DFT results

Sr$_4$N$_2$S in Cmcm was studied in r2SCAN, where its field gradient Vzz (N) equals -0.95 ×10²¹ V/m², its field gradient's asymmetry (N) equals 0.47, its quadrupole coupling size (N) equals 0.472 MHz, its highest NQR line (N) equals 0.409 MHz, its field gradient Vzz (S) equals -2.66 ×10²¹ V/m² and its field gradient's asymmetry (S) equals 0.67.